According to HSE06, orthorhombic GaNiNa2F7 (No. 74) has a calculated least direct gap of 5.91 eV.